Computed values

chalcopyrite ZnSiP2 (I-42d) | r²SCAN | static relative permittivity 11.1 [experiment: static permittivity = 11.2]
In₄Sc₂O₉ (#165), Sn substituting for In (Sn_In), 4d site at (1/3, 2/3, 0.31), at the chemical potential limit minimizing the defect formation energy | r²SCAN with HSE06 band edges | energy of defect formation with the Fermi level at the gap centre -1.16 eV
CsAsSe2 (C2/c) | r²SCAN | net spin moment 0.00 Bohr magnetons per atom
Ir₂VNbCa (#119) | r²SCAN | DOS at the Fermi level 0.62 per eV per atom
C₁₈H₂₀O (#2) | r²SCAN+rVV10 | VB1–VB2 splitting 0.13 eV
C₅H₉Br₄Hg₂NO₂ (#1) | r²SCAN+rVV10 | computed VBM–CBM gap 3.23 eV
orthorhombic CaAg(001) on a trigonal Sb₂Te(0001) substrate | r²SCAN+rVV10 | interfacial work of separation 1.62 J/m2 | smallest cross-interface atomic separation 2.76 angstrom | interfacial contact potential -1.23 eV
CdRbSbCl₆ (#149) | MACE-MPA-0 (machine-learned potential) | lowest zone-centre optic mode frequency (negative when imaginary) 22.32 1/cm
Mn₂Ba₂PO₃F₇ (#14) | r²SCAN+U | distance to the convex hull 0.0 meV per atom | theoretical density 4.43 g cm⁻³
Nb₃S₄ (#12) | r²SCAN | Nb 4d partial density of states at the Fermi level per eV per Nb atom 0.30 | S 3p partial density of states at the Fermi level per eV per S atom 0.047
ZnMo₂O₄ (#227), uniaxial strain ∥ [110]: +1.5% | GGA-PBEsol | N(E) within ~0.4 eV of E_F 0.495 states/eV per atom | strain energy E_s 0.736 meV per atom | uniaxial stress (+ tensile, − compressive) 1.470 GPa
KEuSO₄F (#2) | r²SCAN | spontaneous magnetization 0.67 T
NiCoCaAs₂ (#119) | r²SCAN | Drude plasma frequency 3.94 eV | root mean square (RMS) electron velocity on the Fermi surface 5.16 ×10⁵ m/s | ρ·λ 17.8 ×10⁻¹⁶ Ω m² | ω_p,min 3.85 eV | maximum Drude plasma frequency 4.13 eV | electrical resistivity times electron mean free path (ρ·λ) for transport along the best axis 16.2 ×10⁻¹⁶ Ω m²
Li3Zn2Sn4 (P63/mmc) | HSE06 + SOC | ratio of electrical conductivity to relaxation time at room temperature without doping 190 ×10¹⁸ per Ω m s | ratio of electrical conductivity to relaxation time at 600 K without doping 190 ×10¹⁸ per Ω m s | ratio of electrical conductivity to relaxation time at 900 K without doping 190 ×10¹⁸ per Ω m s
Al₄AuIrSr₂ (#38) | r²SCAN | DOS at the Fermi level 0.44 per eV per atom
rock-salt CdTe (Fm-3m) | GW (G0W0@PBEsol) | N(E) within ~0.2 eV of E_F 0.434 states/eV per atom | ⟨v_F⟩ 5.521 10⁵ m/s
MoW₄Ta₂ (#166) | PET-OMat-S (machine-learned potential) | G_VRH 106.0 GPa | modulus of elasticity (Hill average) 280.0 GPa | elastic stiffness coefficient c11 398.9 GPa | elastic stiffness coefficient c12 190.1 GPa | elastic stiffness coefficient c13 196.3 GPa | elastic stiffness coefficient c33 383.3 GPa
RuMnTa₂ (#225) | r²SCAN | average QTAIM charge of Ta 1.00 e | average QTAIM charge of Mn -0.48 e | average QTAIM charge of Ru -1.52 e
Zn₂Ni₃ (#166) | r²SCAN | average QTAIM charge of Ni -0.16 e | average QTAIM charge of Zn 0.25 e
BaYBi (I4/mmm) | r²SCAN+rVV10 | Y–Bi nearest-neighbor distance 3.32 angstrom | Ba–Bi nearest-neighbor distance 3.65 angstrom
IrTl₂Na₂O₆ (#12), 193Ir Mössbauer effect | r²SCAN | Ir Mössbauer isomer shift with respect to iridium metal -0.29 mm/s
SnAg₂SeS₂ (#36), Se monovacancy (V_Se), at the defect's most favorable μ limit | r²SCAN+rVV10 with HSE06 band edges (remark: further charges may be stable) | ΔE_f(q = 0) with the Fermi energy at the VBM 1.57 eV | ΔE_f(q = -1) with the Fermi energy at the VBM 2.40 eV | ΔE_f(q = -2) with the Fermi energy at the VBM 3.48 eV
Cu₂TiZrGe₄ (#99) | r²SCAN | K_0 126 GPa
MoGaO₄ (#109) | r²SCAN+U | conduction-band effective mass parallel to the ab plane 3.2 mₑ | electron effective mass along c 4.8 mₑ